{"formula": "AlRh", "sg": "R-3m, #166", "xc": "DFT-PBE", "remark": "doubtful", "DOS within ~0.4 eV of E_F [states/eV per atom]": 0.301}